Calculated properties

## cubic SrS (100) on top of cubic InP (100)
r2SCAN+rVV10 with HSE06 band edges results
band offset VBM(SrS) − VBM(InP): -1.23 eV
band offset CBM(SrS) − CBM(InP): 0.803 eV

## orthorhombic RuP2 (010) on top of tetragonal NiSi3P4 (102)
r2SCAN+rVV10 with HSE06 band edges results
band offset VBM(RuP2) − VBM(NiSi3P4): -0.73 eV
band offset CBM(RuP2) − CBM(NiSi3P4): -0.60 eV

## rhombohedral GaF3 (10-14) on top of cubic KZnF3 (110)
r2SCAN+rVV10 with HSE06 band edges results
band offset VBM(GaF3) − VBM(KZnF3): -2.19 eV
band offset CBM(GaF3) − CBM(KZnF3): -0.804 eV

## cubic RbAu (110) on top of λ-LaBO3 (011)
r2SCAN+rVV10 with HSE06 band edges results
band offset VBM(RbAu) − VBM(LaBO3): 3.48 eV
band offset CBM(RbAu) − CBM(LaBO3): -3.07 eV

## Pnnm CaCl2(110) on Pm-3m BaSnO3(110), fit 3
r2SCAN+rVV10 with HSE06 band edges results
band offset VBM(CaCl2) − VBM(BaSnO3): -0.0497 eV
band offset CBM(CaCl2) − CBM(BaSnO3): 4.41 eV

## tetragonal AgAlSe2 (110) on top of cubic Si (111)
r2SCAN+rVV10 with HSE06 band edges results
band offset VBM(AgAlSe2) − VBM(Si): -1.23 eV

## cubic SrS (100) on top of cubic SrSe (100)
r2SCAN+rVV10 with HSE06 band edges results
band offset VBM(SrS) − VBM(SrSe): -0.781 eV
band offset CBM(SrS) − CBM(SrSe): -0.304 eV

## PuBr3-type DyCl3 (001) on top of cubic Li2S (111)
r2SCAN+rVV10 with HSE06 band edges results
remark: 4f levels left out
band offset VBM(DyCl3) − VBM(Li2S): -3.53 eV
band offset CBM(DyCl3) − CBM(Li2S): -3.07 eV

## tetragonal AgGaSe2 (110) on top of cubic CaSe (100)
r2SCAN+rVV10 with HSE06 band edges results
band offset VBM(AgGaSe2) − VBM(CaSe): 0.502 eV
band offset CBM(AgGaSe2) − CBM(CaSe): -0.955 eV

## R-3m NaInSe2(10-14) on I4mm Pb2ZrTiO6(110) [perovskite (100)]
r2SCAN+rVV10 with HSE06 band edges results
band offset VBM(NaInSe2) − VBM(Pb2ZrTiO6): 0.70 eV

## Fm-3m Ba2MgWO6(100) on P4/nmm BaZrN2(001)
r2SCAN+rVV10 with HSE06 band edges results
band offset VBM(Ba2MgWO6) − VBM(BaZrN2): -1.76 eV
band offset CBM(Ba2MgWO6) − CBM(BaZrN2): 0.542 eV

## P-6m2 InSe(0001) on I41/amd CaCrO4(100)
r2SCAN+rVV10 with HSE06 band edges results
band offset VBM(InSe) − VBM(CaCrO4): 2.81 eV
band offset CBM(InSe) − CBM(CaCrO4): 0.352 eV

## Fm-3m LiCl(100) on P-1 HfZrO4(001) [baddeleyite (001)]
r2SCAN+rVV10 with HSE06 band edges results
band offset VBM(LiCl) − VBM(HfZrO4): -0.368 eV
band offset CBM(LiCl) − CBM(HfZrO4): 2.16 eV

## tetragonal ZnSnP2 (100) on top of tetragonal MgSiAs2 (001), fit 3
r2SCAN+rVV10 with HSE06 band edges results
remark: not checked against measurements
band offset VBM(ZnSnP2) − VBM(MgSiAs2): 0.09 eV
band offset CBM(ZnSnP2) − CBM(MgSiAs2): 0.05 eV

## cubic CuI (110) on top of half-Heusler TmNiSb (110)
r2SCAN+rVV10 with HSE06 band edges results
remark: 4f levels left out
band offset VBM(CuI) − VBM(TmNiSb): -0.84 eV
band offset CBM(CuI) − CBM(TmNiSb): 1.33 eV

## cubic BAs (110) on top of rhombohedral NaYS2 (10-14), fit 3
r2SCAN+rVV10 with HSE06 band edges results
band offset VBM(BAs) − VBM(NaYS2): 1.22 eV
band offset CBM(BAs) − CBM(NaYS2): -0.203 eV

## rhombohedral CaCO3 (21-34) on top of rhombohedral In6WO12 (12-3-1)
r2SCAN+rVV10 with HSE06 band edges results
band offset VBM(CaCO3) − VBM(In6WO12): 0.53 eV
band offset CBM(CaCO3) − CBM(In6WO12): 3.94 eV